Simulation summary

orthorhombic Mn2 O4 Sr1 (Pbcm, #57); r²SCAN+U; mean Bader charge (Sr): 1.60 e; mean Bader charge (Mn): 1.76 e; mean Bader charge (O): -1.28 e
tetragonal In1 Rh2 Sc3 (P4/mmm, #123); r²SCAN; mean Bader charge (Sc): 1.51 e; mean Bader charge (Rh): -1.73 e; mean Bader charge (In): -1.08 e
Sc4Zn2In5 (P2/m); r²SCAN; mean Bader charge (Sc): 1.42 e; mean Bader charge (Zn): -1.02 e; mean Bader charge (In): -0.72 e
monoclinic As2 Ca6 N1 S1 (P2₁/c, #14); r²SCAN; mean Bader charge (Ca): 1.38 e; mean Bader charge (As): -2.24 e; mean Bader charge (N): -2.11 e; mean Bader charge (S): -1.68 e